rhombohedral Bi in R-3m, #166 (uniaxial strain ε = +1.5% along [1-100]) was studied in HSE06, where its frequency of the lowest Γ-point optical mode (negative values denote imaginary frequencies) equals 87.67 cm^-1.

Within HSE06, Va_F in orthorhombic Li3AlF6 (Wyckoff position 4a (0.03, 0.1, 0.64)) is found to have a (+1/0) defect level above the top of the valence band of 7.63 eV, a (+1/0) defect level below the bottom of the conduction band of 3.07 eV, a (0/-1) defect level above the top of the valence band of 8.32 eV and a (0/-1) defect level below the bottom of the conduction band of 2.38 eV.